First-principles data

[r²SCAN] Fe3Co2Ir3 (Pmmm): ωp = 4.94 eV, vF,rms = 4.63 ×10⁵ m/s, ρ0λ product = 10.8 ×10⁻¹⁶ Ω m², smallest principal plasma frequency = 4.61 eV, ωp,max = 5.27 eV, resistivity–mean free path product along the best axis = 9.42 ×10⁻¹⁶ Ω m²
[PET-OMat-S (machine-learned potential)] cubic Pt2CuAs (No. 225) (remark: without LO-TO splitting): highest phonon wavenumber at q = 0 (without LO–TO splitting) = 168 cm^-1
[r²SCAN] monoclinic Fe2As3S (No. 6): average volume per atom = 15 Å³/atom
[HSE06] tetragonal MnIrCoAl (No. 93) (remark: doubtful: it includes the strain energy of another functional's geometry): energy per atom referenced to the F-43m atomic arrangement = -0.288 meV/atom